SrCa8Bi6 (R-3) / r2SCAN+rVV10 / conduction-band effective mass 0.71 m₀
TiPt₂S₃Se₃ (No. 8) / r2SCAN+D3(BJ) (remark: doubtful) / conduction-band effective mass 1.02 m₀
KCuC₂ (No. 131) / LDA (remark: doubtful: it relaxed to a cell whose proportions differ from the given one's by over 8%) / conduction-band effective mass 0.32 m₀
MnCr₃P₆Te₂O₂₄ (No. 1) / r2SCAN+U / conduction-band effective mass 47.00 m₀
SrB₅O₇F₃ (No. 36) / r2SCAN / conduction-band effective mass 0.62 m₀
CaSbF5 (P21/c) / r2SCAN / conduction-band effective mass 0.95 m₀
BeCd₂ZnTe₄ (No. 160) / PBEsol / conduction-band effective mass 0.10 m₀
LaAuO₂ (No. 166) / r2SCAN / conduction-band effective mass 0.48 m₀
Ba₂ZnSnSe₅ (No. 36) / r2SCAN+rVV10 / conduction-band effective mass 0.25 m₀
BeCd5Se2Te4 (P3m1) / PBEsol (remark: doubtful: the gap is so narrow that the bands may be inverted) / conduction-band effective mass 0.06 m₀
C₂₀H₁₂ClO₂PS (No. 2) / r2SCAN+rVV10 / conduction-band effective mass 8.20 m₀
C23H6F10O2S2 (P-1), at 1 GPa / r2SCAN+D3(BJ) (remark: doubtful: the cell isn't fully relaxed) / conduction-band effective mass 5.72 m₀
sodium lanthanum oxide (NaLaO₂) (No. 160) / r2SCAN / conduction-band effective mass 0.50 m₀
Ba₃Sc₂Cu₂O₅S₂ (No. 139), -1% isotropic strain within the (110) plane / r2SCAN / conduction-band effective mass 0.46 m₀
C₆H₄IN₃ (No. 14) / r2SCAN+rVV10 / conduction-band effective mass 2.30 m₀
Ge₂PtS₂Te₂ (No. 12) / r2SCAN / conduction-band effective mass 0.18 m₀
Li₂AgNiCl₆ (No. 1) / r2SCAN+U / conduction-band effective mass 2.30 m₀
SrBa₃S₄ (No. 123) / PBEsol (remark: doubtful) / conduction-band effective mass 0.43 m₀
Li₃Tc₂O₆ (No. 12) / r2SCAN / conduction-band effective mass 2.10 m₀
RbLiWS₄ (No. 11) / r2SCAN+rVV10 / conduction-band effective mass 1.50 m₀
Sc2PoS2 (Immm) / r2SCAN+rVV10 / conduction-band effective mass 0.62 m₀
Sn₂Ge₂SeS₅ (No. 4) / rev-vdW-DF2 / conduction-band effective mass 0.85 m₀
K₂NaHoCl₆ (No. 14) / r2SCAN+rVV10 / conduction-band effective mass 11.00 m₀
Y₂In₂SeS₃ (No. 156) / r2SCAN+rVV10 / conduction-band effective mass 0.50 m₀
α-lead(II) oxide (No. 129) / HISS / conduction-band effective mass 0.33 m₀
InO (Immm) / LDA / conduction-band effective mass 0.12 m₀
Rb2CaCdCl6 (Fm-3m) / r2SCAN+rVV10 / conduction-band effective mass 0.44 m₀
Sr₂MgO₂Cl₂ (No. 139) / r2SCAN / conduction-band effective mass 0.53 m₀
Cs₂SnSbH (No. 11) / r2SCAN+rVV10 / conduction-band effective mass 0.25 m₀
Dy2GeTaN5 (Cmc21) / r2SCAN / conduction-band effective mass 0.40 m₀
C₆H₁₄Ge₃N₂O₆ (No. 18) / r2SCAN+rVV10 / conduction-band effective mass 0.96 m₀
KScSiSe2S2 (P21) / r2SCAN (remark: doubtful) / conduction-band effective mass 1.55 m₀